Calculated properties

OsBr₂Cl₈ in C2/m, No. 12 was studied in r2SCAN+rVV10, where its main component V_zz of the EFG tensor at Br equals 105 ×10²¹ V/m², its (V_xx − V_yy)/V_zz at the Br site equals 0.41, its Br quadrupolar coupling constant C_Q (absolute value) equals 783 MHz and its position of the highest-frequency peak in the bromine NQR spectrum equals 402 MHz.
Within DFT-r2SCAN, Sr3ZnAl3Ge2 in P-62m is found to have a main component V_zz of the EFG tensor at Ge of -17.1 ×10²¹ V/m², a (V_xx − V_yy)/V_zz at the Ge site of 0.00, a Ge quadrupolar coupling constant C_Q (absolute value) of 80.9 MHz and a position of the highest-frequency peak in the germanium NQR spectrum of 13.5 MHz.
alpha-zinc sulfate was studied in DFT-r2SCAN, where its main component V_zz of the EFG tensor at Zn equals 6.76 ×10²¹ V/m², its (V_xx − V_yy)/V_zz at the Zn site equals 0.89, its Zn quadrupolar coupling constant C_Q (absolute value) equals 19.9 MHz, its position of the highest-frequency peak in the zinc NQR spectrum equals 5.37 MHz, its main component V_zz of the EFG tensor at S equals -0.97 ×10²¹ V/m² and its (V_xx − V_yy)/V_zz at the S site equals 0.96.
Within DFT-r2SCAN, Ag₅Ba₆Ge in Immm, No. 71 is found to have a main component V_zz of the EFG tensor at Ge of 2.53 ×10²¹ V/m², a (V_xx − V_yy)/V_zz at the Ge site of 0.69, a Ge quadrupolar coupling constant C_Q (absolute value) of 12.0 MHz and a position of the highest-frequency peak in the germanium NQR spectrum of 1.92 MHz.
Within DFT-r2SCAN, cobalt distannide (CoSn₂) in I4/mcm, No. 140 is found to have a main component V_zz of the EFG tensor at Co of -1.24 ×10²¹ V/m², a (V_xx − V_yy)/V_zz at the Co site of 0.00, a Co quadrupolar coupling constant C_Q (absolute value) of 12.6 MHz, a position of the highest-frequency peak in the cobalt NQR spectrum of 2.70 MHz, a main component V_zz of the EFG tensor at Sn of -10.4 ×10²¹ V/m² and a (V_xx − V_yy)/V_zz at the Sn site of 0.10.
SnZn₂Ag₅ in Immm, No. 71 was studied in DFT-r2SCAN, where its main component V_zz of the EFG tensor at Zn equals 3.39 ×10²¹ V/m², its (V_xx − V_yy)/V_zz at the Zn site equals 0.96, its Zn quadrupolar coupling constant C_Q (absolute value) equals 10.0 MHz, its position of the highest-frequency peak in the zinc NQR spectrum equals 2.67 MHz, its main component V_zz of the EFG tensor at Sn equals 2.37 ×10²¹ V/m² and its (V_xx − V_yy)/V_zz at the Sn site equals 0.14.
MnTlLi₂Cl₆ in P1̄, No. 2 was studied in r2SCAN+U+rVV10, where its main component V_zz of the EFG tensor at Mn equals -4.03 ×10²¹ V/m², its (V_xx − V_yy)/V_zz at the Mn site equals 0.02, its Mn quadrupolar coupling constant C_Q (absolute value) equals 32.2 MHz and its position of the highest-frequency peak in the manganese NQR spectrum equals 9.65 MHz.
Within DFT-r2SCAN, Sc2NbCu in P4/mmm is found to have a main component V_zz of the EFG tensor at Sc of -1.45 ×10²¹ V/m², a (V_xx − V_yy)/V_zz at the Sc site of 0.00, a Sc quadrupolar coupling constant C_Q (absolute value) of 7.69 MHz, a position of the highest-frequency peak in the scandium NQR spectrum of 1.65 MHz, a main component V_zz of the EFG tensor at Nb of 1.35 ×10²¹ V/m² and a (V_xx − V_yy)/V_zz at the Nb site of 0.00.
AlAgCu in I4mm, No. 107 was studied in DFT-r2SCAN, where its main component V_zz of the EFG tensor at Cu equals -0.87 ×10²¹ V/m², its (V_xx − V_yy)/V_zz at the Cu site equals 0.00, its Cu quadrupolar coupling constant C_Q (absolute value) equals 4.60 MHz, its position of the highest-frequency peak in the copper NQR spectrum equals 2.30 MHz, its main component V_zz of the EFG tensor at Ag equals -3.27 ×10²¹ V/m² and its (V_xx − V_yy)/V_zz at the Ag site equals 0.00.
Within DFT-r2SCAN, NbRuRhO₆ in P3̄1c, No. 163 is found to have a main component V_zz of the EFG tensor at Nb of -2.61 ×10²¹ V/m², a (V_xx − V_yy)/V_zz at the Nb site of 0.00, a Nb quadrupolar coupling constant C_Q (absolute value) of 20.2 MHz, a position of the highest-frequency peak in the niobium NQR spectrum of 3.37 MHz, a main component V_zz of the EFG tensor at O of 8.77 ×10²¹ V/m² and a (V_xx − V_yy)/V_zz at the O site of 0.75.
Within DFT-r2SCAN, Al₁₂RhY₄ in Im3̄m, No. 229 is found to have a main component V_zz of the EFG tensor at Y of 3.39 ×10²¹ V/m², a (V_xx − V_yy)/V_zz at the Y site of 0.00 and a main component V_zz of the EFG tensor at Rh of 0.00 ×10²¹ V/m².
UAl₂O₆ in C2/m, No. 12 was studied in DFT-r2SCAN, where its main component V_zz of the EFG tensor at Al equals -2.22 ×10²¹ V/m², its (V_xx − V_yy)/V_zz at the Al site equals 0.51, its Al quadrupolar coupling constant C_Q (absolute value) equals 7.86 MHz, its position of the highest-frequency peak in the aluminum NQR spectrum equals 2.25 MHz, its main component V_zz of the EFG tensor at U equals -57.7 ×10²¹ V/m² and its (V_xx − V_yy)/V_zz at the U site equals 0.89.
Within r2SCAN+U, iron tetrafluoride (FeF₄) in P2₁2₁2₁, No. 19 is found to have a main component V_zz of the EFG tensor at Fe of 3.56 ×10²¹ V/m² and a (V_xx − V_yy)/V_zz at the Fe site of 0.04.
Within DFT-r2SCAN, Y5Te in Cm is found to have a main component V_zz of the EFG tensor at Te of -11.2 ×10²¹ V/m² and a (V_xx − V_yy)/V_zz at the Te site of 0.87.
AuAgRb₄P₂ in C2/m, No. 12 was studied in r2SCAN+rVV10, where its main component V_zz of the EFG tensor at P equals -3.17 ×10²¹ V/m² and its (V_xx − V_yy)/V_zz at the P site equals 0.44.
Within r2SCAN+U+rVV10, AgFe2I6Cl2 in P-3 is found to have a main component V_zz of the EFG tensor at Ag of -0.70 ×10²¹ V/m², a (V_xx − V_yy)/V_zz at the Ag site of 0.00, a main component V_zz of the EFG tensor at Fe of -3.89 ×10²¹ V/m², a (V_xx − V_yy)/V_zz at the Fe site of 0.00, a main component V_zz of the EFG tensor at I of -37.2 ×10²¹ V/m² and a (V_xx − V_yy)/V_zz at the I site of 0.87.